Computed values

[r2SCAN] Li8CeS6 [R-3]: energy above hull = 9 meV/atom, cohesive energy = 3.90 eV/atom, density = 2.46 g/cm³
[HSE06] C5A3 (C5A3): calculated least direct gap = 6.00 eV, calculated band gap with spin-orbit coupling = 5.99 eV
[r2SCAN] Pd4Cu3Ga2 [I4/mmm]: magnetic moment = 0.00 μB/atom
[r²SCAN+rVV10] BiCdSe2Cl [C2/m]: field gradient Vzz (Bi) = -23.7 ×10²¹ V/m², field gradient's asymmetry (Bi) = 0.07, quadrupole coupling size (Bi) = 242 MHz, highest NQR line (Bi) = 40.3 MHz, field gradient Vzz (Cl) = -7.22 ×10²¹ V/m², field gradient's asymmetry (Cl) = 0.44